When an ultrathin sheet of aluminum oxide chloride (same cell size and shape as VOCl) is calculated with r²SCAN, the ionization energy is 8.5 eV.

When a (11-22)-oriented Al12 Ca1 O27 Si4 surface in P-3 (terminated by O (out of 3 O), with half a layer of O, 2 O (out of 3 O) and O beneath, from the bulk band edges) is calculated with r²SCAN, the surface ionization energy is 8.1 eV.

We ran HSE on a (01-120)-oriented Se4 Te1 Zn5 surface in R3m (Se4 Te1 Zn5-terminated, with Se4 Te1 Zn5 beneath, from the bulk band edges) and found that its surface ionization energy is 5.4 eV.

We ran HSE on a (0 0 1)-oriented Bi2 Co2 Nb1 Sc1 surface in Pmn2_1 (terminated by half a layer of Co, with Co and NbBi beneath, from the bulk band edges) and found that its surface ionization energy is 3.9 eV.

We ran r²SCAN on a (2 0 1)-oriented Au1 Ba1 F1 Se1 surface in Cmme (Ba-terminated, with Se beneath, from the bulk band edges) and found that its surface ionization energy is 3.8 eV.

We ran r2SCAN+rVV10 on a (0 0 1)-oriented O8 V2 W1 surface in Pmmn and found that its surface ionization energy is 8.6 eV.

We ran r2SCAN+rVV10 on the (201) surface of C6H8CdI2N4 in C2/c (ending in H over H (out of NH), C, C, half a plane of I, C, N (out of NH), H and N, from the bulk band edges) and found that its surface ionization energy is 5.6 eV.

We ran r²SCAN on a (0001)-oriented barium magnesium carbonate surface in R-3m (terminated by half a layer of Ba, with CO3 beneath, from the bulk band edges) and found that its surface ionization energy is 3.7 eV.

When a (1 0 0)-oriented luzonite-type InGa3P4 surface (terminated by half a layer of Ga, with 2 P beneath, from the bulk band edges) is calculated with HSE, the surface ionization energy is 5.3 eV.

When the (111) surface of Co3O4 in Fd-3m is calculated with r²SCAN, the surface ionization energy is 4.1 eV.

Experiment gives Ge (Fd-3m) a surface ionisation energy of 4.8 eV (vacuum-cleaved surface). We ran r²SCAN on a (1 0 1)-oriented germanium surface in P4_32_12 (Ge-terminated, with 2 Ge beneath, from the bulk band edges) and found that its surface ionization energy is 5.4 eV.

We ran HSE on a (1 0 1)-oriented surface of strontianite (strontium carbonate) (terminated by 2 O, with SrC beneath, from the bulk band edges) and found that its surface ionization energy is 6.7 eV.

We ran HSE on the (100) surface of cubic BaTiO3 in Pm-3m (ending in BaO over TiO2, from the bulk band edges) and found that its surface ionization energy is 3.6 eV.

We ran r²SCAN on a (0 1 0)-oriented H26 Mg7 Sr6 surface in C2/m (terminated by half a layer of Mg2H16, with Sr6Mg5H10 beneath, from the bulk band edges) and found that its surface ionization energy is 5.6 eV.

We ran rev-vdW-DF2 on a (1 1 0)-oriented H1 Mg1 N1 surface in Ama2 (7.0 Å slab) and found that its surface ionization energy is 4.7 eV.

We ran HSE on a (1 0 0)-oriented F10 Rb1 Y3 surface in Fm-3m (Y-terminated, with half a layer of Rb and 4 F beneath, from the bulk band edges) and found that its surface ionization energy is 9.0 eV.

We ran r²SCAN on a (1 0 0)-oriented Ge4 Si1 Sn1 surface in I-4m2 (H-capped slab of thickness 8.2 Å) and found that its surface ionization energy is 4.5 eV.

We ran r2SCAN+rVV10 on a (1 0 1)-oriented Ag3 Cu1 In4 Te8 surface in P-4 (AgCu-terminated, with 2 Te and Ag beneath, from the bulk band edges) and found that its surface ionization energy is 5.1 eV.

When the (001) surface of RbCON4H in P-1 (ending in O over C, from the bulk band edges) is calculated with HSE, the surface ionization energy is 6.1 eV.

We ran r²SCAN on a (21-31)-oriented beta-tellurium(VI) oxide surface and found that its surface ionization energy is 6.3 eV.

We ran r²SCAN on a (11-20)-oriented Cl4 H1 Na5 surface in R-3m (7.8 Å slab) and found that its surface ionization energy is 5.1 eV.

When a (1 0 0)-oriented palladium monoselenide surface in P4_2/mbc is calculated with r²SCAN, the surface ionization energy is 5.6 eV.

We ran HSE on a (10-11)-oriented O6 Te1 W1 surface in R-3 (terminated by half a layer of Te, with O beneath, from the bulk band edges) and found that its surface ionization energy is 8.1 eV.

When the (010) surface of γ-SeO2 in Pmc21 (ending in O over SeO (out of SeO3), 2 O (out of SeO3), Se, O, Se, 2 O and SeO, from the bulk band edges) is calculated with HSE, the surface ionization energy is 9.4 eV.

When a (10-10)-oriented Ag1 Cu1 O4 Y2 surface in P-6m2 (AgO2-terminated, with 2 Y beneath, from the bulk band edges) is calculated with r²SCAN, the surface ionization energy is 4.9 eV.

We ran HSE on a (2 0 -1)-oriented As2 Cu1 O8 Sr2 surface in C2/m (Sr-terminated, with O beneath, from the bulk band edges) and found that its surface ionization energy is 6.4 eV.

When an ultrathin sheet of Hf2 S10 Sn1 Ti2 in C2/m (number of layers: 1) is calculated with rVV10, the surface ionization energy is 6.4 eV.

We ran SG4 on a (10-10)-oriented Br6 Ca2 Pb1 surface in P-31m (18.9 Å slab) and found that its surface ionization energy is 6.2 eV.

When the (201) surface of LiCa2C3H in P4/mbm (ending in half a plane of H over C, from the bulk band edges) is calculated with r²SCAN, the surface ionization energy is 3.4 eV.

When the point defect Ce_Th in a sheet of H2 S2 Se1 Th2 (Ce doping level: 25%) is calculated with rev-vdW-DF2+U (remark: doubtful), the ionization energy is 7.3 eV.

We ran r²SCAN on a (10-14)-oriented Er1 Na1 Se2 surface in R-3m (Se-terminated, with NaEr beneath, from the bulk band edges) (remark: 4f levels left out) and found that its surface ionization energy is 5.2 eV.

We ran r²SCAN on a (10-11)-oriented O6 Si2 Zr1 surface in P-31m and found that its surface ionization energy is 7.2 eV.